Computed values

r2SCAN shifted to the HSE06 gap gives double perovskite MgO6Sr2W (No. 87) a n(E ⊥ c) at 589 nm of 2.09 and a nc(589 nm) of 2.10.
r2SCAN gives GeSe2 (No. 92) a lattice parameter along the a axis of 6.226 Å, a unit cell dimension c of 8.634 Å, a density of 4.576 g/cm^3, an avg. NN distance rNN of 2.354 Å, a shortest Se–X distance (X in the first shell) of 2.354 Å and a distance from selenium to the furthest atom in its first coordination sphere of 2.403 Å. In the lab, GeSe2 (amorphous) shows a density of 4.16 g/cm³ (293 K).
PBEsol+DMFT gives Heusler Co2MnSi (+1% biaxial strain in the (001) plane, other dimensions held) a largest persistent d-electron local moment in the paramagnet of 3.332 Bohr magnetons and a largest equal-time local magnetic moment of any d shell of 3.527 Bohr magnetons.
r2SCAN gives BaCuS3Ti (No. 63) a total magnetic moment per atom of 0.2 μB per atom.